DFT results

DFT (r2SCAN) predicts that rhombohedral Au₂IrSc₄Zn (#166) has a bandgap calculated with spin–orbit coupling (SOC) of 0.00 eV.

DFT (r2SCAN) gives monoclinic AsRh₂Sn (#11) a bandgap calculated with spin–orbit coupling (SOC) of 0.00 eV.

r²SCAN+rVV10 predicts that orthorhombic BiLiYb (#62) has a bandgap calculated with spin–orbit coupling (SOC) of 0.00 eV.

DFT (r2SCAN) predicts that Sr2Au6In (P-3m1) has a bandgap calculated with spin–orbit coupling (SOC) of 0.00 eV.